Computed values

K₂NaYBr₆ [P2₁/c]
functional: r²SCAN+rVV10
unit-cell volume (20 atoms): 638.6 Å³

SiWO₅ [I4mm]
functional: PET-OMAD-S (machine-learned potential)
unit cell volume: 207.0 Å³
number of atoms in the cell: 14

Ni₅Ir [C2/m]
functional: r2SCAN
unit cell volume (Z = 2): 135.5 Å³

Nb₄Al₃ [P6/mmm]
functional: LDA
unit cell volume: 113.0 Å³
number of formula units Z: 1
volume per atom: 16.14 Å³

Mo₄GeC₂Sb [P6̄m2]
functional: OFR2
unit cell volume (Z = 1): 111.5 Å³
volume per atom: 13.94 Å³

Cd3S2Te [P3m1]
functional: PBEsol+D3(BJ)
cell volume: 161.8 Å³
number of formula units Z: 1

zinc-blende AlP [F-43m]
functional: r2SCAN
unit cell volume (Z = 4): 164.4 Å³
volume per atom: 20.55 Å³

Nb₂PtSi₂ [Immm]
functional: MS-PBEl
cell volume V (10 atoms): 152.1 Å³

K₂BiF₆ [P3̄m1]
functional: PBEsol
unit cell volume: 149.4 Å³
number of formula units Z: 1

MgRhCoSi [F4̄3m]
functional: PBEsol
cell volume V: 195.8 Å³
number of formula units Z: 4

WMn₂AlB₄ [Pmmm]
functional: HSE06
remark: doubtful
cell volume (Z = 1): 77.55 Å³
volume per atom: 9.693 Å³

YGa₃ [Pm3̄m]
functional: LDA
unit-cell volume (4 atoms): 72.01 Å³

KTlF₃ [P1̄]
functional: r2SCAN
cell volume V (Z = 2): 194.8 Å³

GaHBr [C2/m]
functional: PET-OMat-S (machine-learned potential)
unit-cell volume (Z = 4): 373.2 Å³

YInSe3 [P21/m]
functional: PBEsol
cell volume (Z = 2): 292.8 Å³

HfRu2Te6 [Pnnm]
functional: r²SCAN+rVV10
volume of the conventional unit cell: 461.3 Å³
number of atoms in the cell: 18
volume per atom: 25.63 Å³